Calculated properties

PET-OMat-S (machine-learned potential) predicts that TaNbMo4 in P-3m1 has a unit cell volume (6 atoms) of 99.09 Å³ and a volume per atom of 16.52 Å³.
GGA-PBEsol predicts that Sr2TiNbO6 in P4/mmm has a unit cell volume (Z = 1) of 124.4 Å³.
rev-vdW-DF2 predicts that PtCu5Al2 in R-3m has a unit cell volume (hexagonal axes) of 311.2 Å³, a number of atoms in the cell of 24 and a volume per atom of 12.97 Å³.
GGA-PBE gives Nb6AlIn in Pm-3 a unit cell volume of 145.5 Å³ and a number of formula units Z of 1.